1. Ba2Zn3Si [P-6m2]: DFT (PBEsol) volume 26.5 Å³/atom
2. Pd6PtMo2 [C2/m, monoclinic], (100) surface, 11.0 Å thin film: WC density of states within about 0.2 eV of the Fermi level 0.889 states/eV per atom
3. ZnMgSeTe [R3m, rhombohedral]: vdW-DF3-opt1 calculated band gap 0.38 eV
4. CuBa3 [Cmcm, orthorhombic]: r2SCAN+rVV10 field gradient's asymmetry (Cu) 0.79
5. In2AlCrS6 [C2/c]: r2SCAN meta-GGA shear modulus 32.6 GPa, Young's modulus 85.2 GPa, Poisson ratio 0.31, density 3.98 g/cm³, hydrostatic bulk modulus 73.1 GPa, universal anisotropy index 1.1
6. WYN3 [C2/c, monoclinic], W interstitial (W_i): r2SCAN with HSE06 band edges (remark: further charges may be stable) transition level below conduction band (+6/+4) 2.54 eV, transition level above valence band (+4/+3) 1.09 eV, transition level below conduction band (+4/+3) 2.28 eV, transition level above valence band (+3/+2) 1.81 eV, transition level below conduction band (+3/+2) 1.57 eV
7. Mo5AlTiTa [I4mm, tetragonal]: DFT-LDA density of states within about 0.2 eV of the Fermi level 0.894 states/eV per atom
8. PtPd2Sc5 [I4/mcm, tetragonal]: r2SCAN meta-GGA plasma frequency 2.08 eV, rms Fermi velocity 1.74 ×10⁵ m/s, resistivity times mean free path 22.3 ×10⁻¹⁶ Ω m², lowest plasma frequency 1.65 eV, highest plasma frequency 2.26 eV, resistivity times mean free path along best axis 19.4 ×10⁻¹⁶ Ω m²